1. GaAl2Sb3 [I-4m2]: DFT-PBEsol unit cell volume 349.1 Å³, number of atoms in the cell 12
2. rocksalt hafnium(III) nitride: DFT-r2SCAN unit-cell volume 91.81 Å³, number of atoms in the cell 8
3. Na3Co3Al2O9 [P321]: r2SCAN+U unit cell volume (17 atoms) 173.1 Å³
4. CsRb2Fe2F9 [P6_3/mmc]: PBE+U cell volume 512.7 Å³, number of atoms in the cell 28
5. TiVC [R3m]: MACE-MPA-0 (machine-learned potential) unit-cell volume (hexagonal axes) 107.9 Å³, number of formula units Z 3
6. Au2AgSn2 [I4_1/amd]: DFT-PBEsol unit cell volume (Z = 4) 434.9 Å³
7. HoTiGe [P4/nmm]: DFT-PBEsol cell volume (Z = 2) 122.6 Å³
8. yttrium hexaboride [Pm-3m]: DFT-r2SCAN conventional cell volume 68.53 Å³, number of atoms in the cell 7